DFT results

According to DFT-r2SCAN, H1 I2 Na1 (I4/mcm) has a conventional cell volume of 477.9 Å³, a number of atoms in the cell of 16 and a volume per atom of 29.87 Å³. At the DFT-r2SCAN level, NiSn (Cmcm) shows a unit cell volume (8 atoms) of 129.2 Å³. At the DFT-r2SCAN level, Al7 La8 Mg1 O24 (Pm3̄m) shows a unit cell volume (Z = 1) of 440.4 Å³. At the TM level, LiCu2AgZrSe4 (P-42m) shows a cell volume (9 atoms) of 200.6 Å³. At the DFT-PBEsol level, HfZr2TiO8 (Cmm2) shows a conventional cell volume of 288.9 Å³ and a number of formula units Z of 2. At the rVV10 level, HfPtS4 (P2/m) shows a cell volume V (Z = 1) of 126.5 Å³. According to DFT-r2SCAN, LaY3Hf4O14 (R-3m) has a unit cell volume (hexagonal axes, 66 atoms) of 872.2 Å³. At the PET-MAD-S 1.6 (machine-learned potential) level, Cd4 Se5 Zn1 (I4̄m2) shows a unit-cell volume of 550.6 Å³ and a number of formula units Z of 2.